Computed values

LaCu2Si2 in I4/mmm
functional: DFT (r2SCAN)
resistivity at 300 K (a): 13 μΩ cm
resistivity at 300 K (c): 12 μΩ cm

Hf3Se2 in I4/mmm
functional: PBEsol with spin–orbit coupling
resistivity at 300 K (a): 22 μΩ cm
resistivity at 300 K (c): 110 μΩ cm

Hf3Rh2In3 in P-62m
functional: DFT (r2SCAN)
resistivity at 300 K (a): 53 μΩ cm
resistivity at 300 K (c): 14 μΩ cm

Ag2Si2Y in I4/mmm, no. 139
functional: DFT (r2SCAN)
resistivity at 300 K (a): 12 μΩ cm
resistivity at 300 K (c): 12 μΩ cm

CuHfSn in P6_3mc, no. 186
functional: PBEsol with spin–orbit coupling
resistivity at 300 K (a): 70 μΩ cm
resistivity at 300 K (c): 19 μΩ cm